When C4H6N6O3 in C2/c (at 3 GPa) is calculated with HSE06+D3, the longest center-to-vertex distance in the C coordination polyhedron is 1.461 Å and the dilatation ΔV/V is -13.66 %.